{"formula": "ZrTi2Al", "sg": "No. 123", "xc": "r²SCAN", "ΔE_hull [meV per atom]": 36, "atomisation energy per atom [eV per atom]": 4.93, "electronic DOS g(EF) [per eV per atom]": 0.55, "unenhanced Sommerfeld coefficient γ [mJ/(mol K²)]": 5.20, "mass density [g/cc]": 4.86}
{"formula": "Ni3Rh2", "sg": "No. 71", "xc": "r²SCAN", "ΔE_hull [meV per atom]": 18, "atomisation energy per atom [eV per atom]": 4.95, "electronic DOS g(EF) [per eV per atom]": 0.95, "unenhanced Sommerfeld coefficient γ [mJ/(mol K²)]": 11.25, "mass density [g/cc]": 10.49}
{"formula": "Li4Np3TiS8", "sg": "No. 166", "xc": "r²SCAN", "ΔE_hull [meV per atom]": 61, "atomisation energy per atom [eV per atom]": 4.78, "electronic DOS g(EF) [per eV per atom]": 0.10, "unenhanced Sommerfeld coefficient γ [mJ/(mol K²)]": 3.7, "mass density [g/cc]": 5.33, "formation energy E_f calculated with spin–orbit coupling (SOC) [eV per atom]": -1.765}
{"formula": "Hf2Co2Al", "sg": "No. 71", "xc": "r²SCAN", "ΔE_hull [meV per atom]": 83, "atomisation energy per atom [eV per atom]": 5.55, "electronic DOS g(EF) [per eV per atom]": 0.53, "unenhanced Sommerfeld coefficient γ [mJ/(mol K²)]": 6.25, "mass density [g/cc]": 10.77, "formation energy E_f calculated with spin–orbit coupling (SOC) [eV per atom]": -0.407}
{"formula": "Rb6Mn3Br14", "sg": "No. 143", "xc": "r2SCAN+U+rVV10", "ΔE_hull [meV per atom]": 59, "electronic DOS g(EF) [per eV per atom]": 0.27, "unenhanced Sommerfeld coefficient γ [mJ/(mol K²)]": 14.5, "mass density [g/cc]": 3.59}
{"formula": "Sc6As2PSe3", "sg": "No. 12", "xc": "r²SCAN", "ΔE_hull [meV per atom]": 8, "atomisation energy per atom [eV per atom]": 5.20, "electronic DOS g(EF) [per eV per atom]": 0.39, "unenhanced Sommerfeld coefficient γ [mJ/(mol K²)]": 11.2, "mass density [g/cc]": 4.71}
{"formula": "Cu4AgZn5", "sg": "P4/mmm", "xc": "r²SCAN", "ΔE_hull [meV per atom]": 14, "atomisation energy per atom [eV per atom]": 2.67, "electronic DOS g(EF) [per eV per atom]": 0.25, "unenhanced Sommerfeld coefficient γ [mJ/(mol K²)]": 5.8, "mass density [g/cc]": 8.76}
{"formula": "Cu3Ag", "sg": "P63/mmc", "xc": "r²SCAN", "ΔE_hull [meV per atom]": 102, "atomisation energy per atom [eV per atom]": 3.54, "electronic DOS g(EF) [per eV per atom]": 0.32, "unenhanced Sommerfeld coefficient γ [mJ/(mol K²)]": 3.00, "mass density [g/cc]": 9.57}
{"formula": "CoNi3Si4", "sg": "P21/m", "xc": "r²SCAN", "ΔE_hull [meV per atom]": 9, "atomisation energy per atom [eV per atom]": 5.14, "electronic DOS g(EF) [per eV per atom]": 0.26, "unenhanced Sommerfeld coefficient γ [mJ/(mol K²)]": 4.88, "mass density [g/cc]": 6.11}
{"formula": "La2InSe", "sg": "Cmcm", "xc": "r2SCAN+rVV10", "ΔE_hull [meV per atom]": 41, "atomisation energy per atom [eV per atom]": 4.88, "electronic DOS g(EF) [per eV per atom]": 0.61, "unenhanced Sommerfeld coefficient γ [mJ/(mol K²)]": 5.72, "mass density [g/cc]": 6.42}
{"formula": "Co8Zn", "sg": "No. 139", "xc": "r²SCAN", "ΔE_hull [meV per atom]": 32, "atomisation energy per atom [eV per atom]": 4.35, "electronic DOS g(EF) [per eV per atom]": 0.60, "unenhanced Sommerfeld coefficient γ [mJ/(mol K²)]": 12.69, "mass density [g/cc]": 8.96}
{"formula": "V8CrAl2", "sg": "C2/m", "xc": "r²SCAN", "ΔE_hull [meV per atom]": 149, "atomisation energy per atom [eV per atom]": 4.42, "electronic DOS g(EF) [per eV per atom]": 0.62, "unenhanced Sommerfeld coefficient γ [mJ/(mol K²)]": 16.1, "mass density [g/cc]": 5.67}